First-principles data

## YScAs in P4/nmm
r2SCAN meta-GGA results
magnetic moment: 0.06 μB/atom

## CuPt15Fe4 in P4/mmm
r2SCAN meta-GGA results
magnetic moment: 0.00 μB/atom

## Cu2LaSrGe2N2 in P4mm, (111) surface
r2SCAN meta-GGA results
r2SCAN-calculated energy of nondissociative adsorption of NH3: -0.77 eV

## RuCuLaSrO6 in Pc
r2SCAN+U results
θCW: -85 K

## NiNd2BaO5 in Immm
r2SCAN+U results
highest phonon frequency ω_max: 723 cm-1
frequency of the highest longitudinal optical (LO) mode at the Γ point: 723 cm-1
⟨ωph⟩: 265 cm-1
Debye temperature from the mean phonon frequency: 508 K
largest phonon band gap: 123 cm-1
zero-point vibrational energy: 49.3 meV atom⁻¹

## 2D heterostructure zirconium nitride iodide/WSi2N4
r2SCAN+rVV10 with HSE06 band edges results
CBO (ZrNI − WSi2N4): -1.23 eV

## AlIn7 in Fm-3m
r2SCAN meta-GGA results
remark: doubtful
density of electronic states g(E) within roughly 0.4 eV on either side of the Fermi level: 0.548 states/eV per atom

## Cd2AsCl2 in P21/c, As vacancy
r2SCAN+rVV10 with HSE06 band edges results
(-/3-) charge transition level above the VBM: 1.86 eV
(-/3-) charge transition level below the CBM: 0.05 eV

## InPt4Pd3 in I4/mmm
r2SCAN meta-GGA results
ħω_p: 4.61 eV
Fermi velocity vF (rms): 3.30 ×10⁵ m/s
interconnect figure of merit ρλ: 9.80 ×10⁻¹⁶ Ω m²
minimum plasma energy ħω_p: 3.18 eV
maximum Drude plasma frequency: 5.17 eV
ρλ product along the best axis: 8.17 ×10⁻¹⁶ Ω m²

## AlGd in Pbcm, (021) surface
r2SCAN meta-GGA results
γ_surf: 1.18 J/m2

## C10H10CoF6O5 in P-1
r2SCAN+rVV10 results
average QTAIM atomic volume of Co: 8.8 Å^3
average QTAIM atomic volume of H: 5.7 Å^3
average QTAIM atomic volume of C: 8.2 Å^3
average QTAIM atomic volume of O: 15.0 Å^3
average QTAIM atomic volume of F: 15.3 Å^3

## Sr5P4 in Cmce
r2SCAN+rVV10 and r2SCAN results
ν of the strongest IR band: 180 cm-1
IR intensity of the most intense mode: 1086 km/mol
summed IR intensity ΣI_IR: 3953 km/mol
highest LO frequency of the IR-active modes: 280 cm-1

## Co3(SeO3)3·H2O in P-1
r2SCAN+U shifted to the HSE06 gap results
long-wavelength refractive index: 1.84
electronic dielectric constant: 3.39
refractive index at 589 nm: 1.88
birefringence in the long-wavelength limit: 0.070
birefringence at 589 nm: 0.075
V-number: 34

## VTi7N8 in Fm-3m
r2SCAN meta-GGA results
partial DOS of Ti 3d states at EF per eV and Ti atom: 0.62
partial DOS of V 3d states at EF per eV and V atom: 0.54
partial DOS of N 2p states at EF per eV and N atom: 0.099

## VS in P63/mmc
r2SCAN meta-GGA results
G-modulus: 66.2 GPa
Young's modulus: 162 GPa
transverse contraction ratio: 0.22
ρ_calc: 4.40 g/cm^3
bulk modulus: 95.8 GPa
elastic anisotropy (universal index): 0.76
expt.: density 4.89 g/cm³ (hexagonal, theoretical density)

## Al2ZnY2 in Immm
r2SCAN meta-GGA results
spectral width of the indefinite-permittivity range: 0.00 eV
mean ε2 over 800–2500 nm (interband only, no Drude term): 28